Calculated properties

cubic intermetallic TiTaMn₂ (Fm3̄m, #225) was studied in r²SCAN (remark: metallic, and in good metals electrons carry most of the heat), where its B/G ratio equals 2.39, its longitudinal wave velocity equals 5.54 km/s, its S-wave velocity VS equals 2.87 km/s, its average elastic wave velocity vm equals 3.21 km/s, its T_Debye equals 401 K and its lower limit of lattice thermal conductivity equals 1.1 W/m·K.
orthorhombic neodymium rhodium silicide (NdRh₃Si₂) (Imma, #74) was studied in r²SCAN (remark: metallic, and in good metals electrons carry most of the heat), where its B/G ratio equals 1.82, its longitudinal wave velocity equals 6.02 km/s, its S-wave velocity VS equals 3.39 km/s, its average elastic wave velocity vm equals 3.77 km/s, its T_Debye equals 444 K and its lower limit of lattice thermal conductivity equals 1.1 W/m·K.
cubic zirconium zinc oxide (Zr₃Zn₂O) (P4₁32, #213) was studied in r²SCAN (remark: metallic, and in good metals electrons carry most of the heat), where its B/G ratio equals 1.84, its longitudinal wave velocity equals 5.67 km/s, its S-wave velocity VS equals 3.18 km/s, its average elastic wave velocity vm equals 3.54 km/s, its T_Debye equals 417 K and its lower limit of lattice thermal conductivity equals 1.0 W/m·K.
Within r²SCAN, tetragonal scandium nickel iridium boride (ScNi₂IrB) (P4/mmm, #123) (remark: metallic, and in good metals electrons carry most of the heat) is found to have a B/G ratio of 3.09, a longitudinal wave velocity of 5.38 km/s, a S-wave velocity VS of 2.56 km/s, an average elastic wave velocity vm of 2.88 km/s, a T_Debye of 369 K and a lower limit of lattice thermal conductivity of 1.1 W/m·K.
MnPdPtCu (F-43m) was studied in r²SCAN (remark: metallic, and in good metals electrons carry most of the heat), where its B/G ratio equals 4.06, its longitudinal wave velocity equals 4.30 km/s, its S-wave velocity VS equals 1.85 km/s, its average elastic wave velocity vm equals 2.09 km/s, its T_Debye equals 258 K and its lower limit of lattice thermal conductivity equals 0.76 W/m·K.
Tutton salt Tl₂Mn(SO₄)₂·6H₂O was studied in r²SCAN+U+rVV10, where its B/G ratio equals 3.39, its longitudinal wave velocity equals 3.34 km/s, its S-wave velocity VS equals 1.54 km/s, its average elastic wave velocity vm equals 1.73 km/s, its T_Debye equals 234 K and its lower limit of lattice thermal conductivity equals 0.73 W/m·K.
monoclinic Sc₄GeTeSe₂ (P2/m, #10) was studied in r²SCAN (remark: metallic, and in good metals electrons carry most of the heat), where its B/G ratio equals 1.57, its longitudinal wave velocity equals 5.32 km/s, its S-wave velocity VS equals 3.12 km/s, its average elastic wave velocity vm equals 3.46 km/s, its T_Debye equals 369 K and its lower limit of lattice thermal conductivity equals 0.82 W/m·K.
Within r²SCAN, 2H-CuYO₂ is found to have a B/G ratio of 3.52, a longitudinal wave velocity of 5.93 km/s, a S-wave velocity VS of 2.69 km/s, an average elastic wave velocity vm of 3.04 km/s, a T_Debye of 364 K and a lower limit of lattice thermal conductivity of 1.0 W/m·K.
orthorhombic niobium vanadium sulfide (NbVS₂) (Pnma, #62) was studied in r²SCAN (remark: metallic, and in good metals electrons carry most of the heat), where its B/G ratio equals 1.14, its longitudinal wave velocity equals 5.98 km/s, its S-wave velocity VS equals 3.80 km/s, its average elastic wave velocity vm equals 4.18 km/s, its T_Debye equals 495 K and its lower limit of lattice thermal conductivity equals 1.2 W/m·K.
Within r²SCAN, hexagonal CoCN₂ (cobalt carbodiimide) (P6₃/mmc, #194) is found to have a B/G ratio of 3.16, a longitudinal wave velocity of 6.61 km/s, a S-wave velocity VS of 3.12 km/s, an average elastic wave velocity vm of 3.51 km/s, a T_Debye of 482 K and a lower limit of lattice thermal conductivity of 1.5 W/m·K.
Within r²SCAN, Zn2GaO2N (Cmc21) is found to have a B/G ratio of 2.65, a longitudinal wave velocity of 6.42 km/s, a S-wave velocity VS of 3.22 km/s, an average elastic wave velocity vm of 3.61 km/s, a T_Debye of 473 K and a lower limit of lattice thermal conductivity of 1.4 W/m·K.
hexagonal intermetallic Ni₂NbSn (P6₃/mmc, #194) was studied in r²SCAN (remark: metallic, and in good metals electrons carry most of the heat), where its B/G ratio equals 2.82, its longitudinal wave velocity equals 5.45 km/s, its S-wave velocity VS equals 2.67 km/s, its average elastic wave velocity vm equals 3.00 km/s, its T_Debye equals 364 K and its lower limit of lattice thermal conductivity equals 0.99 W/m·K. Experiment gives Ni2NbSn (Heusler, Fm-3m) a Debye temperature of 206 K.
Within r²SCAN+rVV10, rhombohedral yttrium tin bismuth telluride (Y₈Sn₃BiTe₄) (R3̄m, #166) (remark: metallic, and in good metals electrons carry most of the heat) is found to have a B/G ratio of 1.61, a longitudinal wave velocity of 4.19 km/s, a S-wave velocity VS of 2.44 km/s, an average elastic wave velocity vm of 2.71 km/s, a T_Debye of 260 K and a lower limit of lattice thermal conductivity of 0.52 W/m·K.
tetragonal intermetallic NiIr₂Zn₄ (I4/mmm, #139) was studied in r²SCAN (remark: metallic, and in good metals electrons carry most of the heat), where its B/G ratio equals 2.23, its longitudinal wave velocity equals 4.87 km/s, its S-wave velocity VS equals 2.58 km/s, its average elastic wave velocity vm equals 2.88 km/s, its T_Debye equals 353 K and its lower limit of lattice thermal conductivity equals 0.94 W/m·K.
Within r²SCAN+rVV10, monoclinic C₁₈H₃₂CdN₆O₈ (C2, #5) is found to have a B/G ratio of 2.79, a longitudinal wave velocity of 3.61 km/s, a S-wave velocity VS of 1.78 km/s, an average elastic wave velocity vm of 2.00 km/s, a T_Debye of 284 K and a lower limit of lattice thermal conductivity of 0.91 W/m·K.
tetragonal intermetallic Sc₅Ag₄Ga (P4/mmm, #123) was studied in r²SCAN (remark: metallic, and in good metals electrons carry most of the heat), where its B/G ratio equals 2.46, its longitudinal wave velocity equals 4.72 km/s, its S-wave velocity VS equals 2.43 km/s, its average elastic wave velocity vm equals 2.72 km/s, its T_Debye equals 300 K and its lower limit of lattice thermal conductivity equals 0.73 W/m·K.